HSE06 predicts that the Ga_Sc defect in amorphous O60Sc40 (site-to-site average) (remark: this method missed its lab check; a learned potential made the glass) has a vertical defect level above Ev, charge state +1 to 0 of 2.24 eV, a vertical charge transition level below the CBM, charge +1 to 0 of 3.24 eV, a vertical defect level above Ev, charge state -1 to 0 of 3.22 eV, a vertical charge transition level below the CBM, charge -1 to 0 of 2.30 eV, a vertical defect level above Ev, charge state -2 to -1 of 2.37 eV and a vertical charge transition level below the CBM, charge -2 to -1 of 3.12 eV. PBEsol gives ordered In0.5Ga0.5S in C2/c, #15 a bulk modulus B0 of 23 GPa. r2SCAN+rVV10 predicts that RbPrSe2(10-11) (R-3m) on a KDyS2(10-14) (R-3m) substrate has an interfacial work of separation of 0.379 J/m², a shortest nearest-neighbour distance across the interface of 2.90 Å and an interface dipole potential of -0.422 eV. r2SCAN+rVV10 with HSE06 band edges predicts that Fm-3m MgO(100) on I-4 Cu2ZnGeTe4(001) has a valence band offset ΔEv (positive if lower in Cu2ZnGeTe4) of -2.50 eV and a conduction band offset ΔEc (positive if lower in Cu2ZnGeTe4) of 3.80 eV. r2SCAN+rVV10 predicts that amorphous Si58Al33Ti9 oxide (remark: a learned potential made the glass) has a density ρ of 2.51 g cm⁻³. HSE06 gives mullite-type Bi2Ga4O9(100) (terminated by Bi over GaO, from the bulk band edges) a surface IP of 6.0 eV. r2SCAN with spin–orbit coupling gives conduction-band electrons in Ag2SSe2Sn in Cmc21, #36 (remark: The undoped crystal's own electrons and holes change the coefficient by 10 μV/K or more up to 10¹⁸ per cm³ at 600 K and up to 10¹⁹ at 900 K, and the second set's often at heavier doping and lower temperature too. Those values hang on the gap, and on giving electrons and holes the same relaxation time. r2SCAN usually makes a gap too narrow. HSE06 gives these bands a gap of 0.80 eV) a S (300 K, doping 1e+18 cm⁻³) of -180 μV/K, a S (300 K, doping 1e+19 cm⁻³) of -63 μV/K and a S (300 K, doping 1e+20 cm⁻³) of -22 μV/K. r2SCAN predicts that CaPd5Si2 in Immm has a ρ(300 K) of 17 micro-ohm cm. r2SCAN predicts that F6FeFr in R-3, #148 (same cell size and shape as FrOsF6) has a lowest ω_opt(Γ) (< 0 if imaginary) of 19.87 1/cm. r2SCAN+rVV10 with HSE06 band edges gives the V_Mg defect in ordered Mg0.5Cd0.5Te0.5Se0.5 in R3m, #160 (Δμ at the growth limit of lowest defect ΔHf) (remark: further charges may be stable) an energy of formation for net charge +2 with the electron chemical potential at the VBM of 2.06 eV, an energy of formation for net charge -1 with the electron chemical potential at the VBM of 2.06 eV and an energy of formation for net charge -2 with the electron chemical potential at the VBM of 2.63 eV. r2SCAN predicts that Cu3Ag in Imma has a 3d-projected local density of states at the Fermi level per eV per copper atom of 0.091 and a 4d-projected local density of states at the Fermi level per eV per silver atom of 0.049. dielectric-dependent PBE0 gives Ga0.9Hf0.1O1.55/4H-SiC (remark: a learned potential made the glass) a theoretical Eg,ins of 4.871 eV.